DFT results

When Mo2RhCu (P4mm) is calculated with PBEsol, the calculated band gap is 0.0 eV.